DFT results

Q: What does r2SCAN+rVV10 give for cubic La₃Au₃Sb₄ (I4̄3d)?
A: The cell volume (40 atoms) is 1051 Å³.

Task: estimate the r²SCAN result for YFe3 (R-3m).
Answer: cell volume V (hexagonal axes, 36 atoms) 567.7 Å³ and volume per atom 15.77 Å³

Task: estimate the rev-vdW-DF2 result for hexagonal zinc monosulfide.
Answer: unit cell volume (4 atoms) 80.25 Å³

Task: estimate the r²SCAN result for monoclinic NiPt₂Cu₂Ga (P2/m).
Answer: unit-cell volume 77.78 Å³, number of formula units Z 1 and volume per atom 12.96 Å³

Q: What does PBEsol give for Mg4Ta2O9 (P-3)?
A: The volume of the conventional unit cell (Z = 2) is 335.7 Å³ and the volume per atom is 11.19 Å³.

Q: What does r²SCAN give for TcMn6Os (Amm2)?
A: The conventional cell volume is 221.1 Å³, the number of formula units Z is 2 and the volume per atom is 13.82 Å³.

Q: What does r2SCAN+rVV10 give for Ba2TaO3N (I4mm)?
A: The conventional cell volume is 226.5 Å³ and the number of formula units Z is 2.

Q: What does HSE06 give for tetragonal Pb₄SbSe₂Br (I4/mmm)?
A: The unit cell volume is 504.5 Å³ and the number of formula units Z is 2.

Q: What does PBEsol give for orthorhombic ordered GaP₀.₇₅Sb₀.₂₅ (Amm2)?
A: The unit-cell volume (16 atoms) is 353.2 Å³.

Task: estimate the revPBE result for trigonal ordered Ga₀.₅Al₀.₅N (P3m1).
Answer: conventional cell volume 45.40 Å³, number of atoms in the cell 4 and volume per atom 11.35 Å³

Task: estimate the r²SCAN result for BaSnGe3O9 (P-6c2).
Answer: unit cell volume 428.1 Å³, number of formula units Z 2 and volume per atom 15.29 Å³

Task: estimate the r²SCAN result for AgGe2As3 (Cc).
Answer: unit cell volume 573.6 Å³, number of formula units Z 4 and volume per atom 23.90 Å³

Q: What does r²SCAN give for orthorhombic MgPd₃ (Pmmn)?
A: The volume of the conventional unit cell (Z = 2) is 122.4 Å³.

Q: What does r²SCAN give for rhombohedral FeIn₂SnO₆ (R3)?
A: The volume of the conventional unit cell (hexagonal axes) is 365.4 Å³ and the number of atoms in the cell is 30.

Q: What does r²SCAN give for orthorhombic Zr₂MnNi₂ (Immm)?
A: The cell volume is 162.0 Å³ and the number of formula units Z is 2.

Q: What does r2SCAN+rVV10 give for Cs3ScNp2Te6 (C2/m)?
A: The unit cell volume (24 atoms) is 940.6 Å³.

Q: What does HSE06 give for monoclinic MgZnSi₂N₄ (Pc)?
A: The conventional cell volume is 166.9 Å³ and the number of formula units Z is 2.

Q: What does PET-OMat-S (machine-learned potential) give for trigonal Cs₃Cl₂Br (P3̄m1)?
A: The unit cell volume (Z = 1) is 234.4 Å³.

Task: estimate the PET-OMat-S (machine-learned potential) result for monoclinic ordered Zn₀.₅Cd₀.₅Sb₂ (Pc).
Answer: volume of the unit cell 418.7 Å³ and number of atoms in the cell 12

Task: estimate the r²SCAN result for orthorhombic magnesium thioaluminate (Pmn2₁).
Answer: volume of the conventional unit cell 309.1 Å³ and number of formula units Z 2

Q: What does HSE06 give for orthorhombic CaLaRhPt (Amm2)?
A: The cell volume (8 atoms) is 186.8 Å³.

Q: What does r²SCAN give for CuAlGeS4 (I-4)?
A: The unit cell volume is 281.3 Å³, the number of formula units Z is 2 and the volume per atom is 20.09 Å³.

Task: estimate the HSE06 result for hexagonal Hf₃Pt₂NiAl₃ (P6̄2m).
Answer: cell volume V (9 atoms) 151.2 Å³ and volume per atom 16.80 Å³

Task: estimate the HSE06 result for monoclinic Na₂PtO₃ (C2/m).
Answer: unit cell volume (Z = 4) 269.2 Å³ and volume per atom 11.22 Å³